First-principles data

We ran hybrid DFT (HSE06) on antimony impurity on the arsenic site at the Al(001)/GaAs(001) interface, arsenic-terminated (1.56×10¹⁴ per cm²) (remark: an idealized interface; the same calculation in r2SCAN failed its lab check on Si and Ge) and found that its ΦBn is 0.69 eV and its hole barrier height is 0.66 eV.

When Cs3HTe (Pm-3m) is calculated with hybrid DFT (HSE06), the computed bandgap is 3.18 eV.

We ran r²SCAN + SOC on electrons in CaAuBi (F-43m) (remark: The undoped crystal's own electrons and holes change the coefficient by 10 μV/K or more up to 10²⁰ per cm³ at 300 K, up to 10²⁰ at 600 K and up to 10²¹ at 900 K, and the second set's often at heavier doping and lower temperature too. Those values hang on the overlap, and on giving electrons and holes the same relaxation time. r2SCAN can close a real gap. HSE06 gives these bands no gap) and found that its thermopower S with 1e+18 carriers/cm³ at room temperature is -33 μV K⁻¹, its thermopower S with 1e+19 carriers/cm³ at room temperature is -33 μV K⁻¹, its thermopower S with 1e+20 carriers/cm³ at room temperature is -30 μV K⁻¹ and its thermopower S with 1e+21 carriers/cm³ at room temperature is -17 μV K⁻¹.

When Ca4Se3 (R-3m) (+1% biaxial strain in the (11-20) plane) is calculated with DFT (LDA), the electronic density of states near the Fermi level (within about 0.2 eV) is 0.192 states/eV per atom.

We ran DFT (r2SCAN) on D03 trimanganese silicide and found that its magnetization M is 0.25 μB per atom.

When Yb(OH)2Cl (P21/m) is calculated with r²SCAN+rVV10, the rigidity modulus is 34.2 GPa, the E-modulus is 86.9 GPa, the Poisson ratio is 0.27, the density is 5.94 g/cc, the B is 58.6 GPa and the universal anisotropy index A^U is 1.9.

We ran PET-MAD-S 1.6 (machine-learned potential) on AgCuZnSiSe4 (I-4) (-0.5% biaxial strain in the (100) plane) and found that its lowest optical phonon frequency at Γ (imaginary shown as negative) is 45.48 cm-1.

When TaCu2 (I4/mmm) is calculated with SG4, the Debye temperature from elastic constants is 295.1 K.

When Sr3WN4 (Pmn21) is calculated with r²SCAN+rVV10, the density is 5.44 g/cc, the energy relative to the most stable decomposition products is 54 meV per atom and the cohesive energy is 5.35 eV per atom.

We ran DFT (r2SCAN) on ErWO4Cl (C2/m) (remark: has imaginary modes) and found that its most negative phonon frequency is -11 cm-1, its max. phonon frequency is 1015 cm-1 and its highest LO phonon frequency at Γ is 1010 cm-1.

When Sc2Co2Ge (C2/c) is calculated with DFT (r2SCAN), the Neel temperature is 280 K, the magnetic ordering temperature in the mean-field approximation is 587 K and the Weiss temperature θW is 265 K.

We ran DFT (r2SCAN) on the (1 0 0) surface of SrO2 (strontium dioxide) (Immm) (10.5 Å film) and found that its surface electron affinity χ is 1.23 eV.

When Ba2TeO5 (C2) is calculated with DFT (r2SCAN), the electron effective mass along the c axis is 0.55 m_e, the electron effective mass along the b axis is 0.61 m_e and the effective mass of electrons normal to the (100) plane is 0.68 m_e.

We ran r²SCAN+rVV10 on BaSb2S4 (P21/c) (at 300 K) and found that its lattice thermal conductivity along the a axis is 0.82 W m-1 K-1, its lattice contribution to the b-axis thermal conductivity is 0.66 W m-1 K-1 and its LTC along the c-axis is 0.58 W m-1 K-1.

When Fr6IBr5 (C2/m) is calculated with r²SCAN+rVV10, the closest Fr–Br contact distance is 3.62 Å and the closest Fr–I contact distance is 3.83 Å.

When VCrNiPt (Pmmm) is calculated with r²SCAN + SOC, the vanadium orbital moment m_orb for S ∥ a is 0.005 μ_B, the chromium orbital moment m_orb for S ∥ a is 0.035 μ_B, the platinum orbital moment m_orb for S ∥ a is -0.006 μ_B and the m_orb(V) for M ∥ c is -0.009 μ_B.

When an O vacancy defect (VO) in Ba3SrZn2W2O12 (R3m) (site 9b at 0.17 0.83 0.08) is calculated with r²SCAN with HSE06 band edges (remark: further charges may be stable), the zero-phonon line for hole capture in charge state 0 is 3.55 eV, the dFC (hole capture, initial charge state 0) is 1.49 eV, the ⟨ħω⟩ (h⁺ capture, initial q = 0) is 40 meV, the lower limit on the Huang–Rhys factor for hole capture by a center of charge 0 is 37.4, the classical hole capture barrier (q = 0) is 0.71 eV and the emission peak energy for radiative hole capture in charge state 0 is 2.06 eV.

We ran DFT (PBEsol) on Rb2SnCl2I4 (C2/m) and found that its computed direct band gap is 0.556 eV.

When Ag3WO3F3 (R3) is calculated with DFT (r2SCAN), the electron polaron coupling constant α is 3.78, the polaron binding energy E_pol (electron) is 111 meV, the electron effective mass including polaronic renormalisation is 1.5 m_e, the Fröhlich electron-phonon coupling parameter for holes is 10.0 and the mean longitudinal optical phonon energy is 28 meV.

When wolframite-type gallium orthoniobate is calculated with HISS+SOC, the computed direct band gap is 5.753 eV.

As measured, unstrained AlAsO4 (trigonal, P3121) has a density of 3.36 g/cm³ (293 K, X-ray density). We ran hybrid DFT (HSE06) on AlAsO4 (I-4) (+2% biaxial strain in the (001) plane) and found that its unit-cell parameter a is 5.264 Å, its unit-cell parameter c is 7.519 Å, its density is 2.644 g/cc, its mean nearest-neighbour distance is 1.687 Å, its longest O bond length in the first coordination shell is 1.746 Å and its lattice strain perpendicular to the (001) planes is -1.115 %.

We ran DFT (r2SCAN) on LaAu4In2 (I4/mmm) and found that its density is 12.96 g/cc, its energy relative to the most stable decomposition products is 18 meV per atom, its cohesive energy is 3.77 eV per atom and its total density of states (TDOS) at EF is 0.29 per eV per atom.

We ran PBE0 on a Li–S defect pair (LiZn–SO) in wurtzite zinc monoxide (P63mc) (remark: Li_Zn–S_O(+5) can rearrange into a lower defect; Li_Zn–S_O(+5) may not be converged; Li_Zn–S_O(+3) has rearranged away from the named sites; Li_Zn–S_O(+3) may not be converged) and found that its (5+/3+) charge transition level above the VBM is 0.62 eV.

We ran DFT (r2SCAN) on Fe2MnGe (Fm-3m) and found that its max. atomic-sphere spin moment ms is 2.97 μ_B.

When Ca2Pt4Ga3As (P-4m2) is calculated with DFT (r2SCAN), the Ca-3d N(EF) per eV per Ca atom is 0.28, the Pt-5d N(EF) per eV per Pt atom is 0.17, the Ga-4s N(EF) per eV per Ga atom is 0.051, the Ga-4p N(EF) per eV per Ga atom is 0.35, the As-4s N(EF) per eV per As atom is 0.020 and the As-4p N(EF) per eV per As atom is 0.20.

We ran DFT (r2SCAN) on Sr3Ga2O6 (Pbcn) and found that its density is 4.13 g/cc, its energy relative to the most stable decomposition products is 94 meV per atom and its cohesive energy is 5.13 eV per atom.

When monolayer MoS2 on TaN(100) is calculated with r²SCAN+rVV10, the interlayer distance is 2.67 Å, the WF of the contact is 3.14 eV and the ΔE_vac on adding the sheet is 1.42 eV.

When Nb10Ge6C (P-31m) is calculated with DFT (r2SCAN) (remark: metallic, and in good metals electrons carry most of the heat), the Pugh's ratio B/G is 1.80, the longitudinal sound velocity vL is 6.37 km s⁻¹, the shear wave velocity is 3.60 km s⁻¹, the mean sound speed is 4.00 km s⁻¹, the Debye temperature θD is 473 K and the κph,min is 1.2 W m-1 K-1.

We ran HSE06 + SOC on hole transport in monoclinic aluminum orthoniobate (remark: The holes are so heavy that they may hop rather than move in bands, which the calculation assumes) and found that its maximum S²σ/τ at room temperature is 14 ×10¹⁰ W/(m K² s), its maximum S²σ/τ at 600 K is 17 ×10¹⁰ W/(m K² s) and its maximum S²σ/τ at 900 K is 18 ×10¹⁰ W/(m K² s).

We ran DFT (r2SCAN) on a neutral O vacancy defect (VO) in Sr2GeNbO6 (Fm-3m) and found that its change in net magnetic moment per vacancy is 6 μ_B.

When Ag15P4S16Cl3 (I-43d) (-3% biaxial strain in the (110) plane) is calculated with DFT (PBEsol) (remark: doubtful: the cells may differ in a second way, such as a distortion that only some of them made, so their differences needn't come from the stated change), the strain-induced change in total energy is 1.407 meV per atom and the avg. in-plane stress (+ = tension) is -1.125 GPa.

We ran hybrid DFT (HSE06) on n-type carriers in RbDyS2 (R-3m) and found that its thermopower S with 1e+18 carriers/cm³ at room temperature is -526 μV K⁻¹, its thermopower S with 1e+19 carriers/cm³ at room temperature is -330 μV K⁻¹, its thermopower S with 1e+20 carriers/cm³ at room temperature is -149 μV K⁻¹ and its thermopower S with 1e+21 carriers/cm³ at room temperature is -40 μV K⁻¹.